First-principles data

r2SCAN+SOC run on monoclinic Bi7O5F11 (C2), conduction-band electrons finished: S at carrier concentration 1e+18 cm⁻³ and T = 600 K = -698 μV/K, S at carrier concentration 1e+19 cm⁻³ and T = 600 K = -500 μV/K, S at carrier concentration 1e+20 cm⁻³ and T = 600 K = -304 μV/K, S at carrier concentration 1e+21 cm⁻³ and T = 600 K = -122 μV/K